Computed values

formula & symmetry & functional & average volume per atom [A^3/atom] \\
\hline
tetragonal Ru$_{3}$W$_{5}$ & No. 123 & DFT-LDA & 14.8 \\